DFT results

When hexagonal CdSiSr in P6₃/mmc (on the lattice of SrAgSi) is calculated with optPBE-vdW, the frequency of the lowest Γ-point optical mode (negative values denote imaginary frequencies) is 61.30 1/cm. We ran HISS on tetragonal COV₂ in I4₁/amd and found that its frequency of the lowest Γ-point optical mode (negative values denote imaginary frequencies) is -717.9 1/cm. We ran r²SCAN on orthorhombic As₂BaCu₄ in Cmmm (at 20 GPa) and found that its frequency of the lowest Γ-point optical mode (negative values denote imaginary frequencies) is 53.79 1/cm. When orthorhombic BiF₅N₂ in Immm (on the lattice of SbN2F5) is calculated with HSE06+D3(BJ), the frequency of the lowest Γ-point optical mode (negative values denote imaginary frequencies) is 37.96 1/cm. We ran PBEsol on hexagonal HfNiP in P6̄m2 (-2.4% biaxial strain in the (0001) plane) and found that its frequency of the lowest Γ-point optical mode (negative values denote imaginary frequencies) is 136.6 1/cm. We ran MACE-MPA-0 (machine-learned potential) on hexagonal HgSnYb in P6₃mc and found that its frequency of the lowest Γ-point optical mode (negative values denote imaginary frequencies) is 58.21 1/cm. We ran MACE-MPA-0 (machine-learned potential) on orthorhombic CsCuSe in Cmcm and found that its frequency of the lowest Γ-point optical mode (negative values denote imaginary frequencies) is 30.89 1/cm. When rhombohedral K₃SbTe₃ in R3m is calculated with PBEsol, the frequency of the lowest Γ-point optical mode (negative values denote imaginary frequencies) is 39.17 1/cm. We ran HSE06 on TiNiPd2 in P4/mmm (at 9 GPa) and found that its frequency of the lowest Γ-point optical mode (negative values denote imaginary frequencies) is 143.3 1/cm. When monoclinic KNaScSe₄Y in P2/m is calculated with PBEsol, the frequency of the lowest Γ-point optical mode (negative values denote imaginary frequencies) is 73.25 1/cm, the ⟨ε_∞⟩ is 6.451 and the n_avg (long-wavelength limit, mean over directions) is 2.540. We ran HSE06 on tetragonal AlAu₂BaZn in I4̄m2 and found that its frequency of the lowest Γ-point optical mode (negative values denote imaginary frequencies) is 58.36 1/cm. When LaYZn2In2 in P-3m1 is calculated with PBEsol, the frequency of the lowest Γ-point optical mode (negative values denote imaginary frequencies) is -66.43 1/cm. When orthorhombic C₃NbTaV in Imm2 is calculated with PET-OMat-S (machine-learned potential), the frequency of the lowest Γ-point optical mode (negative values denote imaginary frequencies) is 130.1 1/cm. When cubic Cr₂Zr in Fd3̄m (on the lattice of TaCr2) is calculated with r²SCAN, the frequency of the lowest Γ-point optical mode (negative values denote imaginary frequencies) is 215.6 1/cm. When tetragonal PtRh₅ in P4/mmm (on the lattice of Pd5Pt) is calculated with PET-OMAD-S (machine-learned potential), the frequency of the lowest Γ-point optical mode (negative values denote imaginary frequencies) is 78.92 1/cm. When monoclinic Mo₆Ta₄TiZr in C2/m is calculated with r²SCAN, the frequency of the lowest Γ-point optical mode (negative values denote imaginary frequencies) is 105.6 1/cm.